Computed values

1. Sc2TiZn (space group P4/mmm): DFT (r2SCAN) resistivity times mean free path along worst axis 42.3 ×10⁻¹⁶ Ω m²
2. NbRhP (space group #189): DFT (r2SCAN) resistivity times mean free path along worst axis 28.2 ×10⁻¹⁶ Ω m²
3. MgNi2Zn3 (space group P6/mmm): DFT (r2SCAN) resistivity times mean free path along worst axis 14.6 ×10⁻¹⁶ Ω m²
4. Pd13Cu3 (space group #38): DFT (r2SCAN) resistivity times mean free path along worst axis 10.1 ×10⁻¹⁶ Ω m², spin polarisation of current 19 %
5. Ti2CuAl (space group #123): DFT (r2SCAN) resistivity times mean free path along worst axis 18.8 ×10⁻¹⁶ Ω m², spin polarisation of current -3 %
6. NbV3Ga2C2 (space group #156): DFT (r2SCAN) resistivity times mean free path along worst axis 24.3 ×10⁻¹⁶ Ω m²
7. Ti4CuSi4 (space group #12): DFT (r2SCAN) resistivity times mean free path along worst axis 22.9 ×10⁻¹⁶ Ω m²
8. Y3Mg3PdGe2 (space group #189): DFT (r2SCAN) resistivity times mean free path along worst axis 67.9 ×10⁻¹⁶ Ω m²